C3H5CuN4S (P21/c); r2SCAN+rVV10 shifted to the HSE06 gap; long-wavelength limit of the optical refractive index n$_∞$ 1.88; high-frequency dielectric constant ε$_∞$ 3.54; refractive index at a wavelength of 589 nm 1.94; long-wavelength Δn 0.207; birefringence value (Δn) at λ = 589 nm 0.236; constringence 20
InPO$_4$ (C222$_1$, orthorhombic); r2SCAN shifted to the HSE06 gap; long-wavelength limit of the optical refractive index n$_∞$ 1.68; high-frequency dielectric constant ε$_∞$ 2.82; refractive index at a wavelength of 589 nm 1.70; long-wavelength Δn 0.053; birefringence value (Δn) at λ = 589 nm 0.055; constringence 52 [expt.: InPO4 (orthorhombic, Cmcm): refractive index = 1.618 (middle principal value)]
MgNb$_4$VO$_{12}$ (P1, triclinic); r2SCAN+U shifted to the HSE06 gap; long-wavelength limit of the optical refractive index n$_∞$ 2.45; high-frequency dielectric constant ε$_∞$ 6.00; refractive index at a wavelength of 589 nm 2.36; long-wavelength Δn 0.219; birefringence value (Δn) at λ = 589 nm 0.580; absorption threshold for vertical transitions at α = 1 μm⁻¹ 1.53 eV
SrCa$_2$MoO$_6$ (P2$_1$/c, monoclinic); r2SCAN shifted to the HSE06 gap; long-wavelength limit of the optical refractive index n$_∞$ 2.10; high-frequency dielectric constant ε$_∞$ 4.41; refractive index at a wavelength of 589 nm 2.18; long-wavelength Δn 0.043; birefringence value (Δn) at λ = 589 nm 0.051; constringence 18
C6H4BrNO3 (P21/c); r2SCAN+rVV10 shifted to the HSE06 gap; long-wavelength limit of the optical refractive index n$_∞$ 2.07; high-frequency dielectric constant ε$_∞$ 4.29; refractive index at a wavelength of 589 nm 2.60; long-wavelength Δn 0.884; birefringence value (Δn) at λ = 589 nm 1.763; absorption threshold for vertical transitions at α = 1 μm⁻¹ 2.31 eV
KHIF (Cm, monoclinic); r2SCAN+rVV10 shifted to the HSE06 gap; long-wavelength limit of the optical refractive index n$_∞$ 1.70; high-frequency dielectric constant ε$_∞$ 2.90; refractive index at a wavelength of 589 nm 1.74; long-wavelength Δn 0.104; birefringence value (Δn) at λ = 589 nm 0.112; constringence 31
C$_8$H$_5$NO$_4$ (Pna2$_1$, orthorhombic); r2SCAN+rVV10 shifted to the HSE06 gap; long-wavelength limit of the optical refractive index n$_∞$ 1.82; high-frequency dielectric constant ε$_∞$ 3.30; refractive index at a wavelength of 589 nm 1.88; long-wavelength Δn 0.342; birefringence value (Δn) at λ = 589 nm 0.392; constringence 16
CaCrO3 (P-1); r2SCAN+U shifted to the HSE06 gap; long-wavelength limit of the optical refractive index n$_∞$ 2.59; high-frequency dielectric constant ε$_∞$ 6.71; refractive index at a wavelength of 589 nm 3.09; long-wavelength Δn 0.498; birefringence value (Δn) at λ = 589 nm 1.100; absorption threshold for vertical transitions at α = 1 μm⁻¹ 2.20 eV
Na$_3$LiPt$_2$O$_6$ (C2/m, monoclinic); r2SCAN shifted to the HSE06 gap; long-wavelength limit of the optical refractive index n$_∞$ 2.17; high-frequency dielectric constant ε$_∞$ 4.70; refractive index at a wavelength of 589 nm 2.25; long-wavelength Δn 0.226; birefringence value (Δn) at λ = 589 nm 0.260; constringence 19
NaCuMnSe$_2$ (P3m1, trigonal); r2SCAN shifted to the HSE06 gap; long-wavelength limit of the optical refractive index n$_∞$ 2.49; high-frequency dielectric constant ε$_∞$ 6.20; refractive index at a wavelength of 589 nm 2.75; long-wavelength Δn 0.083; birefringence value (Δn) at λ = 589 nm 0.108; absorption threshold for vertical transitions at α = 1 μm⁻¹ 1.81 eV
SrFeF$_5$ (P2$_1$/c, monoclinic); r2SCAN+U shifted to the HSE06 gap; long-wavelength limit of the optical refractive index n$_∞$ 1.54; high-frequency dielectric constant ε$_∞$ 2.36; refractive index at a wavelength of 589 nm 1.55; long-wavelength Δn 0.029; birefringence value (Δn) at λ = 589 nm 0.031; constringence 50
K2PbNpCl8 (P2/m); r2SCAN+rVV10 shifted to the HSE06 gap; long-wavelength limit of the optical refractive index n$_∞$ 1.88; high-frequency dielectric constant ε$_∞$ 3.55; refractive index at a wavelength of 589 nm 1.97; long-wavelength Δn 0.057; birefringence value (Δn) at λ = 589 nm 0.099; absorption threshold for vertical transitions at α = 1 μm⁻¹ 2.46 eV
HgNO$_2$ (P2$_1$/c, monoclinic); r2SCAN+rVV10 shifted to the HSE06 gap; long-wavelength limit of the optical refractive index n$_∞$ 2.08; high-frequency dielectric constant ε$_∞$ 4.34; refractive index at a wavelength of 589 nm 2.20; long-wavelength Δn 0.417; birefringence value (Δn) at λ = 589 nm 0.500; constringence 12
BaGa$_2$Sb$_2$O$_7$ (R32, rhombohedral); r2SCAN shifted to the HSE06 gap; long-wavelength limit of the optical refractive index n$_∞$ 1.84; high-frequency dielectric constant ε$_∞$ 3.38; refractive index at a wavelength of 589 nm 1.88; long-wavelength Δn 0.078; birefringence value (Δn) at λ = 589 nm 0.093; constringence 26
CaBi$_2$S$_4$ (Cmcm, orthorhombic); r2SCAN+rVV10 shifted to the HSE06 gap; long-wavelength limit of the optical refractive index n$_∞$ 3.25; high-frequency dielectric constant ε$_∞$ 10.5; refractive index at a wavelength of 589 nm 3.91; long-wavelength Δn 0.226; birefringence value (Δn) at λ = 589 nm 0.584; absorption threshold for vertical transitions at α = 1 μm⁻¹ 1.89 eV
FrTl5Cl6 (C2/m); r2SCAN+rVV10 shifted to the HSE06 gap; long-wavelength limit of the optical refractive index n$_∞$ 1.99; high-frequency dielectric constant ε$_∞$ 3.97; refractive index at a wavelength of 589 nm 2.07; long-wavelength Δn 0.011; birefringence value (Δn) at λ = 589 nm 0.011; constringence 19
Ba$_3$AgNb$_2$O$_9$ (C2/m, monoclinic); r2SCAN shifted to the HSE06 gap; long-wavelength limit of the optical refractive index n$_∞$ 2.25; high-frequency dielectric constant ε$_∞$ 5.06; refractive index at a wavelength of 589 nm 2.59; long-wavelength Δn 0.266; birefringence value (Δn) at λ = 589 nm 0.832; absorption threshold for vertical transitions at α = 1 μm⁻¹ 2.26 eV
KBiHgF$_6$ (P-31c, trigonal); r2SCAN shifted to the HSE06 gap; long-wavelength limit of the optical refractive index n$_∞$ 1.59; high-frequency dielectric constant ε$_∞$ 2.52; refractive index at a wavelength of 589 nm 1.61; long-wavelength Δn 0.077; birefringence value (Δn) at λ = 589 nm 0.085; constringence 34
KC$_6$O$_3$NH$_2$Cl$_2$ (P-1, triclinic); r2SCAN+rVV10 shifted to the HSE06 gap; long-wavelength limit of the optical refractive index n$_∞$ 1.90; high-frequency dielectric constant ε$_∞$ 3.59; refractive index at a wavelength of 589 nm 2.19; long-wavelength Δn 0.590; birefringence value (Δn) at λ = 589 nm 1.171; absorption threshold for vertical transitions at α = 1 μm⁻¹ 2.19 eV
Cd2PtPuO6 (C2/m); r2SCAN shifted to the HSE06 gap; long-wavelength limit of the optical refractive index n$_∞$ 2.67; high-frequency dielectric constant ε$_∞$ 7.12; refractive index at a wavelength of 589 nm 2.40; long-wavelength Δn 0.374; birefringence value (Δn) at λ = 589 nm 0.586; absorption threshold for vertical transitions at α = 1 μm⁻¹ 1.66 eV
Pb$_3$Zr$_2$TiO$_9$ (P3m1, trigonal); r2SCAN shifted to the HSE06 gap; long-wavelength limit of the optical refractive index n$_∞$ 2.35; high-frequency dielectric constant ε$_∞$ 5.54; refractive index at a wavelength of 589 nm 2.44; long-wavelength Δn 0.050; birefringence value (Δn) at λ = 589 nm 0.062; constringence 21
K$_2$UNp$_2$Se$_6$ (C2/m, monoclinic); r2SCAN+rVV10 shifted to the HSE06 gap; long-wavelength limit of the optical refractive index n$_∞$ 2.40; high-frequency dielectric constant ε$_∞$ 5.78; refractive index at a wavelength of 589 nm 2.36; long-wavelength Δn 0.590; birefringence value (Δn) at λ = 589 nm 0.979; absorption threshold for vertical transitions at α = 1 μm⁻¹ 1.99 eV
NH$_5$VSe$_2$O$_7$ (P2$_1$/m, monoclinic); r2SCAN+U shifted to the HSE06 gap; long-wavelength limit of the optical refractive index n$_∞$ 1.85; high-frequency dielectric constant ε$_∞$ 3.42; refractive index at a wavelength of 589 nm 1.88; long-wavelength Δn 0.122; birefringence value (Δn) at λ = 589 nm 0.133; constringence 37
Li$_3$YAc$_2$Se$_6$ (C2/m, monoclinic); r2SCAN+rVV10 shifted to the HSE06 gap; long-wavelength limit of the optical refractive index n$_∞$ 2.47; high-frequency dielectric constant ε$_∞$ 6.11; refractive index at a wavelength of 589 nm 2.65; long-wavelength Δn 0.080; birefringence value (Δn) at λ = 589 nm 0.126; absorption threshold for vertical transitions at α = 1 μm⁻¹ 2.83 eV